Calculations on tetragonal C4H6FN3Zn in I-42d with r²SCAN+rVV10 yield a constant-volume heat capacity at 50 K of 30 J/(mol K), a constant-volume heat capacity at 100 K of 70 J/(mol K), a constant-volume heat capacity at 200 K of 123 J/(mol K), a constant-volume heat capacity at 298 K of 159 J/(mol K), a constant-volume heat capacity at 600 K of 240 J/(mol K) and a constant-volume heat capacity at 1000 K of 297 J/(mol K).
With PET-OMat, harmonic, on a structure that the potential relaxed and DFT didn't, we obtain for orthorhombic VRu2B in Cmce an ω_upper/ω_lower of the lowest phonon gap (MLIP, 1 if none) of 1.48, a vibrational zero-point energy calculated with a machine learning force field of 51.5 meV/atom and a harmonic lattice entropy at 298 K from ML force field phonons of 93.2 J/(mol K).
Calculations on tetragonal ordered In0.5Al0.5P0.5Sb0.5 in P-4m2 with PET-OMAD-S (machine-learned potential) yield a frequency of the lowest Γ-point optical mode (negative values denote imaginary frequencies) of 49.55 1/cm, a mean coefficient of linear thermal expansion at T = 300 K of 5.388 ppm/°C, an overall Grueneisen parameter (T = 300 K) of 0.663, a Cp (300 K) of 45.70 J/(mol K) and a standard entropy at 298.15 K of 66.38 J/(mol K).
Calculations on hexagonal Ba3FeRu2O9 in P63mc with r²SCAN+U yield a ΔE_hull of 7 meV/atom, a N(EF) of 0.17 per eV per atom, a bare linear specific-heat coefficient γb of 5.9 mJ/(mol K²) and a density of 6.73 g/cm3.
With r2SCAN, we obtain for MnFe3P2 in Pm a ΔE_hull of 27 meV/atom, an atomisation energy per atom of 4.40 eV atom⁻¹, a N(EF) of 0.46 per eV per atom, a bare linear specific-heat coefficient γb of 6.54 mJ/(mol K²) and a density of 6.94 g/cm3.
With PBEsol+DMFT, we obtain for orthorhombic NbWTa2Si4 in Pmm2 a Sommerfeld parameter γ of 8.576 mJ/(mol K²).
With r2SCAN, we obtain for YRu4Ge6 in I-42m a ΔE_hull of 62 meV/atom, an atomisation energy per atom of 5.21 eV atom⁻¹, a N(EF) of 0.61 per eV per atom, a bare linear specific-heat coefficient γb of 15.7 mJ/(mol K²) and a density of 8.08 g/cm3.
With PBEsol+DMFT, we obtain for RuCoCuAl in P4mm (+4.5% shear strain between [001] and [110]) a Sommerfeld parameter γ of 19.092 mJ/(mol K²).
With r²SCAN+rVV10, we obtain for amorphous C84Si9O7 at 2.307 g/cm³ (remark: a learned potential made the glass) a vibrational entropy at 300 K of 0.879 k_B per atom and a zero point energy EZP of 147 meV/atom.
With r2SCAN, we obtain for cubic ScZrFe4 in F-43m a ΔE_hull of 0.0 meV/atom, an atomisation energy per atom of 4.94 eV atom⁻¹, a N(EF) of 0.34 per eV per atom, a bare linear specific-heat coefficient γb of 4.86 mJ/(mol K²) and a density of 6.76 g/cm3.
Calculations on tetragonal Ag4Ni5 in I4/mmm with PBEsol+DMFT yield a Sommerfeld parameter γ of 88.299 mJ/(mol K²).
Calculations on B2 CoGa (at 9 GPa) with PET-OMAD-S (machine-learned potential) yield a mean coefficient of linear thermal expansion at T = 300 K of 10.54 ppm/°C, an overall Grueneisen parameter (T = 300 K) of 2.059, a Cp (300 K) of 46.54 J/(mol K) and a standard entropy at 298.15 K of 54.08 J/(mol K).